Simulation summary

ThCr2Si2-type SrCo2Si2 (I4/mmm), dilute Ba solute
functional: DFT (r2SCAN)
remark: it replaces Sr; with a chemical potential of -0.36 eV for the replaced atom
solution energy E_sol (elemental solute reference): 0.20 eV

hexagonal La3PdGa5 (P-62m)
functional: DFT (PBEsol)
electronic density of states near the Fermi level (within about 0.2 eV): 0.617 states/eV per atom

hexagonal Ti6RuSn2 (P-62m)
functional: DFT (r2SCAN)
mean atoms-in-molecules (AIM) charge on Ti: 1.00 e
mean atoms-in-molecules (AIM) charge on Ru: -2.59 e
mean atoms-in-molecules (AIM) charge on Sn: -1.70 e

monoclinic C11H12F2O4 (C2)
functional: r²SCAN+rVV10 shifted to the HSE06 gap
long-wavelength refractive index: 1.65
ε_∞: 2.73
refractive index at a wavelength of 589 nm: 1.68
long-wavelength birefringence: 0.068
birefringence at a wavelength of 589 nm: 0.073
V_d: 35